Computed values

r2SCAN + SOC gives electrons in Ba2PN3 (space group P-1) a Seebeck coefficient at 300 K and a carrier concentration of 1e+18 cm⁻³ of -528 uV/K, a Seebeck coefficient at 300 K and a carrier concentration of 1e+19 cm⁻³ of -333 uV/K, a Seebeck coefficient at 300 K and a carrier concentration of 1e+20 cm⁻³ of -162 uV/K and a Seebeck coefficient at 300 K and a carrier concentration of 1e+21 cm⁻³ of -52 uV/K.

r²SCAN gives ScOsO₄ (space group P2₁/c) a formation enthalpy of -2.3 eV per atom.